| crystal | space group | functional | result |
|---|---|---|---|
| CsRbS | F-43m, no. 216 | DFT (r2SCAN) | cell volume (Z = 4) 512.6 Å³; volume per atom 42.72 Å³ |
| SrInF6 | Fm-3m | DFT (r2SCAN) | cell volume 717.3 Å³; number of formula units Z 4 |
| Mn2V3AlS8 | R-3m | HISS | cell volume (hexagonal axes, Z = 3) 799.1 Å³; volume per atom 19.03 Å³ |
| Rh2O3(II)-type Ga2O3 | - | DFT (r2SCAN) | cell volume 187.6 Å³; number of formula units Z 4 |
| Ir10Be3Ga7 | P4mm | DFT (r2SCAN) | cell volume (Z = 1) 259.4 Å³ |
| CsRb2AgF4 | Imm2, no. 44 | DFT (r2SCAN) | cell volume (16 atoms) 349.9 Å³; volume per atom 21.87 Å³ |
| ZnBi | Pbca, no. 61 | DFT (LDA) | cell volume 405.5 Å³; number of atoms in the cell 16 |
| La2DyAg | I4/mmm, no. 139 | DFT (r2SCAN) | cell volume 497.6 Å³; number of formula units Z 4; volume per atom 31.10 Å³ |
| BeGeN2 | Pmc2_1, no. 26 | hybrid DFT (HSE06) | cell volume 72.96 Å³; number of formula units Z 2 |
| PdCO3 | P2_1/m, no. 11 | HSE06+D3 | cell volume (Z = 2) 118.4 Å³ |
| NbCu | P6_3/mmc, no. 194 | SCAN | cell volume (Z = 2) 64.04 Å³ |
| Mo7TeF48 | Im-3m, no. 229 | HSE06+D3 | cell volume (Z = 2) 2060 Å³ |
| Sr2AlSbO6 | C2/m, no. 12 | DFT (r2SCAN) | cell volume 234.6 Å³; number of formula units Z 2; volume per atom 11.73 Å³ |
| ScTi3C4 | R-3m, no. 166 | DFT (r2SCAN) | cell volume (hexagonal axes) 257.0 Å³; number of formula units Z 3 |
| BiRh2O5 | Pnma, no. 62 | DFT (r2SCAN) | cell volume 367.7 Å³; number of formula units Z 4; volume per atom 11.49 Å³ |
| SiC | Imm2, no. 44 | vdW-DF2 | cell volume (Z = 6) 140.9 Å³ |
| HfWO4 | P21 | DFT-PBEsol | cell volume 129.1 Å³; number of atoms in the cell 12 |
| 2H-AlP | - | rVV10 | cell volume 84.06 Å³; number of formula units Z 2 |
| ordered Ga0.5Al0.5As0.25P0.5Sb0.25 | Cmm2, no. 35 | PET-OMAD-S (machine-learned potential) | cell volume 365.8 Å³; number of atoms in the cell 16; volume per atom 22.86 Å³ |
| Sc6Pt2C | P2_1/c, no. 14 | DFT (r2SCAN) | cell volume (18 atoms) 349.4 Å³ |
| monoclinic As2Te3 | - | r2SCAN+D3(BJ) | cell volume (Z = 4) 580.2 Å³ |
| RaNp(PO4)2 | C2/c | r2SCAN+U | cell volume (Z = 4) 651.4 Å³ |
| RbFePaO5 | C2/c, no. 15 | r2SCAN+U | cell volume 550.4 Å³; number of formula units Z 4 |
| PbZrO3 | Amm2, no. 38 | DFT-PBEsol | cell volume 143.8 Å³; number of atoms in the cell 10; volume per atom 14.38 Å³ |